Calculated properties

Task: estimate the DFT-HSE06 result for ZnRh7 (Fm-3m) (remark: doubtful).
Answer: DOS near E_F (about ±0.2 eV) 0.636 states/eV per atom

Q: What does DFT-r2SCAN give for a dilute Ba solute in AuCu3-type ScIn3 (Pm-3m)?
A: The heat of solution of barium on the scandium sublattice is -0.71 eV, the solution energy of Ba on the Sc site at saturation is 1.56 eV, the misfit volume of substitutional barium on the scandium sublattice is 29.0 Å3 and the E_b(Ba_Sc–vacancy) is -0.05 eV.